DFT results

When Cs₂CdI₃Cl (Immm, no. 71) is calculated with r2SCAN+rVV10, the mean Bader basin volume (Cs) is 40.3 Å³, the mean Bader basin volume (Cd) is 17.6 Å³, the mean Bader basin volume (I) is 52.5 Å³ and the mean Bader basin volume (Cl) is 32.4 Å³.
When KLi₂BiCl₆ (R3̄, no. 148) is calculated with r2SCAN+rVV10, the mean Bader basin volume (K) is 21.5 Å³, the mean Bader basin volume (Li) is 3.7 Å³, the mean Bader basin volume (Bi) is 20.0 Å³ and the mean Bader basin volume (Cl) is 32.8 Å³.
We ran r2SCAN meta-GGA on V₆Mo₅Pd (Immm, no. 71) and found that its mean Bader basin volume (V) is 10.6 Å³, its mean Bader basin volume (Mo) is 17.6 Å³ and its mean Bader basin volume (Pd) is 18.9 Å³.
When RhV₃S₆ (P1̄, no. 2) is calculated with r2SCAN meta-GGA, the mean Bader basin volume (Rh) is 13.9 Å³, the mean Bader basin volume (V) is 9.2 Å³ and the mean Bader basin volume (S) is 20.9 Å³.
We ran r2SCAN+rVV10 on C₁₆H₁₆BFeP (P1̄, no. 2) and found that its mean Bader basin volume (Fe) is 10.4 Å³, its mean Bader basin volume (B) is 4.1 Å³, its mean Bader basin volume (C) is 11.4 Å³, its mean Bader basin volume (P) is 10.6 Å³ and its mean Bader basin volume (H) is 7.6 Å³.
When Dy₃Au₃Sb₄ (I4̄3d, no. 220) is calculated with r2SCAN meta-GGA, the mean Bader basin volume (Dy) is 17.3 Å³, the mean Bader basin volume (Au) is 24.8 Å³ and the mean Bader basin volume (Sb) is 28.7 Å³.
When SrNb₄Se₈ (C2/m, no. 12) is calculated with r2SCAN+rVV10, the mean Bader basin volume (Sr) is 20.6 Å³, the mean Bader basin volume (Nb) is 13.9 Å³ and the mean Bader basin volume (Se) is 31.5 Å³.
When Ba₃TaP₃O (Pnma, no. 62) is calculated with r2SCAN+rVV10, the mean Bader basin volume (Ba) is 28.9 Å³, the mean Bader basin volume (Ta) is 16.6 Å³, the mean Bader basin volume (P) is 40.2 Å³ and the mean Bader basin volume (O) is 16.4 Å³.
We ran r2SCAN meta-GGA on MgPd₉Zn₂ (P4/mmm, no. 123) and found that its mean Bader basin volume (Mg) is 5.3 Å³, its mean Bader basin volume (Pd) is 16.6 Å³ and its mean Bader basin volume (Zn) is 11.2 Å³.
When Cs4Au2Cl (Fdd2) is calculated with r2SCAN meta-GGA, the mean Bader basin volume (Cs) is 48.4 Å³, the mean Bader basin volume (Au) is 55.1 Å³ and the mean Bader basin volume (Cl) is 41.1 Å³.
We ran r2SCAN meta-GGA on BaCaPd4Sn2 (P-6m2) and found that its mean Bader basin volume (Ba) is 28.6 Å³, its mean Bader basin volume (Ca) is 14.1 Å³, its mean Bader basin volume (Pd) is 23.7 Å³ and its mean Bader basin volume (Sn) is 25.6 Å³.
When TbNiGe2 (Cmcm) is calculated with r2SCAN meta-GGA, the mean Bader basin volume (Tb) is 17.1 Å³, the mean Bader basin volume (Ni) is 14.2 Å³ and the mean Bader basin volume (Ge) is 19.5 Å³.